According to DFT-r2SCAN, PrMgSi2 in I41/amd has an average Bader volume of Pr of 21.8 Å^3, an average Bader volume of Mg of 8.2 Å^3 and an average Bader volume of Si of 27.2 Å^3.